Simulation summary

Q: What does PBEsol give for ScNbSn [P4/nmm, tetragonal]?
A: The volume of the unit cell is 125.9 Å³ and the number of atoms in the cell is 6.

Task: estimate the PBEsol result for SrAl2C2 [P-3m1].
Answer: volume of the unit cell 69.68 Å³ and number of atoms in the cell 5

Q: What does r²SCAN give for SrCu2Si2 [I4/mmm, tetragonal]?
A: The volume of the unit cell is 172.5 Å³ and the number of atoms in the cell is 10.

Task: estimate the r2SCAN+rVV10 result for TaO2(ClO2) [Pm, monoclinic].
Answer: volume of the unit cell (12 atoms) 172.3 Å³

Task: estimate the PBE result for CdSeO3 [Pnma, orthorhombic].
Answer: volume of the unit cell 285.8 Å³, number of formula units Z 4 and volume per atom 14.29 Å³

Q: What does PBEsol give for HfIn3N4 [Pm-3m, cubic]?
A: The volume of the unit cell is 101.0 Å³ and the number of atoms in the cell is 8.

Q: What does PBEsol give for Ca2LiAl3 [C2/m, monoclinic]?
A: The volume of the unit cell is 257.0 Å³ and the number of atoms in the cell is 12.

Task: estimate the PBE result for Rh9Sb10 [C2/m, monoclinic].
Answer: volume of the unit cell (Z = 2) 771.8 Å³

Q: What does r²SCAN give for Ge3SiO8 [C2/m, monoclinic]?
A: The volume of the unit cell is 214.6 Å³ and the number of atoms in the cell is 24.

Q: What does B3LYP give for UO [Fm-3m, cubic]?
A: The volume of the unit cell is 127.1 Å³ and the number of formula units Z is 4.

Task: estimate the PET-OMAD-S (machine-learned potential) result for BaHg [Pm-3m, cubic].
Answer: volume of the unit cell 68.70 Å³ and number of formula units Z 1

Task: estimate the r2SCAN+U result for Ba4Mn3O10 [Cmce, orthorhombic].
Answer: volume of the unit cell (68 atoms) 955.4 Å³